Calculated properties

NiZn5 intermetallic (Amm2) by r2SCAN meta-GGA => imaginary dielectric function ε_2 (interband only) at 3 eV 20, imaginary dielectric function ε_2 (interband only) at 5 eV 5.2
Ba2Mg6PdZn (Fm-3m) by r2SCAN meta-GGA => imaginary dielectric function ε_2 (interband only) at 3 eV 11, imaginary dielectric function ε_2 (interband only) at 5 eV 2.4
Ba2MgGa4Al3 (P-4m2) by r2SCAN meta-GGA => imaginary dielectric function ε_2 (interband only) at 0.5 eV 50, imaginary dielectric function ε_2 (interband only) at 0.75 eV 33, imaginary dielectric function ε_2 (interband only) at 1 eV 21, imaginary dielectric function ε_2 (interband only) at 1.25 eV 21, imaginary dielectric function ε_2 (interband only) at 1.5 eV 22, imaginary dielectric function ε_2 (interband only) at 2 eV 28
nickel indium silicide Ni9InSi2 (P4/mmm) by r2SCAN meta-GGA => imaginary dielectric function ε_2 (interband only) at 0.5 eV 47, imaginary dielectric function ε_2 (interband only) at 0.75 eV 67, imaginary dielectric function ε_2 (interband only) at 1 eV 73, imaginary dielectric function ε_2 (interband only) at 1.25 eV 64, imaginary dielectric function ε_2 (interband only) at 1.5 eV 46, imaginary dielectric function ε_2 (interband only) at 2 eV 24
Sc6AuGa5 intermetallic (Cmmm) by r2SCAN meta-GGA => imaginary dielectric function ε_2 (interband only) at 0.5 eV 27, imaginary dielectric function ε_2 (interband only) at 0.75 eV 25, imaginary dielectric function ε_2 (interband only) at 1 eV 30, imaginary dielectric function ε_2 (interband only) at 1.25 eV 36, imaginary dielectric function ε_2 (interband only) at 1.5 eV 30, imaginary dielectric function ε_2 (interband only) at 2 eV 23
TiCu4ZnGa2 intermetallic (P4/mmm) by r2SCAN meta-GGA => imaginary dielectric function ε_2 (interband only) at 3 eV 15, imaginary dielectric function ε_2 (interband only) at 5 eV 8.8
Au6ZnSn2 (Cmmm) by r2SCAN meta-GGA => imaginary dielectric function ε_2 (interband only) at 3 eV 7.3, imaginary dielectric function ε_2 (interband only) at 5 eV 5.2
Au2SbTe2 (P-3m1) by r²SCAN+rVV10 => imaginary dielectric function ε_2 (interband only) at 3 eV 10, imaginary dielectric function ε_2 (interband only) at 5 eV 6.9
Ta3Nb4Pd intermetallic (Pmmm) by r2SCAN meta-GGA => imaginary dielectric function ε_2 (interband only) at 0.5 eV 147, imaginary dielectric function ε_2 (interband only) at 0.75 eV 92, imaginary dielectric function ε_2 (interband only) at 1 eV 56, imaginary dielectric function ε_2 (interband only) at 1.25 eV 35, imaginary dielectric function ε_2 (interband only) at 1.5 eV 30, imaginary dielectric function ε_2 (interband only) at 2 eV 22
Sc5CoAl4 intermetallic (P4/mmm) by r2SCAN meta-GGA => imaginary dielectric function ε_2 (interband only) at 3 eV 16, imaginary dielectric function ε_2 (interband only) at 5 eV 6.1
TiFeGa2 intermetallic (P4/mmm) by r2SCAN meta-GGA => imaginary dielectric function ε_2 (interband only) at 3 eV 13, imaginary dielectric function ε_2 (interband only) at 5 eV 16
Rh2AuAl3 intermetallic (P4/mmm) by r2SCAN meta-GGA => imaginary dielectric function ε_2 (interband only) at 3 eV 9.3, imaginary dielectric function ε_2 (interband only) at 5 eV 5.5
Sr2Ni4Ga3Ge (P-4m2) by r2SCAN meta-GGA => imaginary dielectric function ε_2 (interband only) at 3 eV 6.9, imaginary dielectric function ε_2 (interband only) at 5 eV 5.2
Au6Zn12Ga (R-3) by r2SCAN meta-GGA => imaginary dielectric function ε_2 (interband only) at 0.5 eV 109, imaginary dielectric function ε_2 (interband only) at 0.75 eV 61, imaginary dielectric function ε_2 (interband only) at 1 eV 54, imaginary dielectric function ε_2 (interband only) at 1.25 eV 49, imaginary dielectric function ε_2 (interband only) at 1.5 eV 42, imaginary dielectric function ε_2 (interband only) at 2 eV 33
Ag2AuZn4 intermetallic (Cmmm) by r2SCAN meta-GGA => imaginary dielectric function ε_2 (interband only) at 0.5 eV 70, imaginary dielectric function ε_2 (interband only) at 0.75 eV 49, imaginary dielectric function ε_2 (interband only) at 1 eV 42, imaginary dielectric function ε_2 (interband only) at 1.25 eV 31, imaginary dielectric function ε_2 (interband only) at 1.5 eV 25, imaginary dielectric function ε_2 (interband only) at 2 eV 11
Ca3Cu3Ga intermetallic (C2/m) by r2SCAN meta-GGA => imaginary dielectric function ε_2 (interband only) at 0.5 eV 97, imaginary dielectric function ε_2 (interband only) at 0.75 eV 49, imaginary dielectric function ε_2 (interband only) at 1 eV 32, imaginary dielectric function ε_2 (interband only) at 1.25 eV 22, imaginary dielectric function ε_2 (interband only) at 1.5 eV 17, imaginary dielectric function ε_2 (interband only) at 2 eV 11